CsCl-type AlRh
functional: RPBE
unit cell volume (2 atoms): 27.37 Å³

tetragonal Ir₄Ca₂GeSi₃ [P-4m2, #115]
functional: r2SCAN
unit cell volume: 170.0 Å³
number of formula units Z: 1

Al [Fm-3m]
functional: PBEsol
unit cell volume (4 atoms): 64.68 Å³
volume per atom: 16.17 Å³

monoclinic Al₁₂InSc₁₁N₂₄ [Pm, #6]
functional: HSE06
unit cell volume (48 atoms): 584.6 Å³

hexagonal MoZr₂B₆ [P6/mmm, #191]
functional: SevenNet-0 (machine-learned potential)
unit cell volume (Z = 1): 88.30 Å³
volume per atom: 9.811 Å³

orthorhombic W₂O₃Se₃ [Cmmm, #65]
functional: PET-OMAD-S (machine-learned potential)
unit cell volume (16 atoms): 323.7 Å³

cubic NbC
functional: PBE
unit cell volume: 90.09 Å³
number of atoms in the cell: 8
volume per atom: 11.26 Å³

trigonal Al₃InNAs₃ [P3m1, #156]
functional: MS-B86bl
unit cell volume: 170.3 Å³
number of atoms in the cell: 8